a calculation of masses (PBEsol's bands fitted to HSE06's, without spin-orbit coupling) gives monoclinic ZrSeS2 (P21/m) (carriers: electrons) a minimum vertical separation between the two lowest conduction bands near the CBM (HSE06) of 0.28 eV.

HSE gives orthorhombic Ca3AsN (carriers: both) a minimum vertical separation between the two lowest conduction bands near the CBM (HSE06) of 0.01 eV, a minimum vertical separation between the two lowest conduction bands near the CBM (HSE06, up to 5 eV) of 0.01 eV, a smallest eigenvalue of the HSE06 hole effective mass tensor of 0.37 m₀, a largest eigenvalue of the HSE06 hole effective mass tensor of 0.58 m₀, a valence-band DOS effective mass md* from HSE06 of 0.46 m₀ and an assured valence-band density of states effective mass at the HSE06 level of 0.46 m₀.

HSE gives cubic Zn6SnO8 (Fm-3m) (remark: or more) a minimum vertical separation between the two lowest conduction bands near the CBM (HSE06) of 3.00 eV.